DFT results

HSE06 gives N on O's site in amorphous SnO2 (mean over sites) (remark: this method failed its lab check; a learned potential made the glass) a U_eff (q = 0) of -0.23 eV.

HSE06 predicts that the point defect Ni_i in a-In40O60 (at.%) (site-to-site average) (remark: this method failed its lab check; a learned potential made the glass; only 2 of 6 sites gave a value) has a U_eff (q = +2) of 1.62 eV.

HSE06 predicts that the point defect Pt_Si in a-Hf18.18Si18.18N18.18O45.45 (at.%) (site-to-site average) (remark: this method failed its lab check in oxides; a learned potential made the glass) has a U_eff (q = -1) of 0.83 eV and a U_eff (q = -2) of 0.85 eV.

HSE06 predicts that the point defect O_i in a-La20Al20O60 (at.%) (site-to-site average) (remark: this method failed its lab check; a learned potential made the glass) has a U_eff (q = 0) of 1.42 eV and a U_eff (q = -1) of -0.82 eV.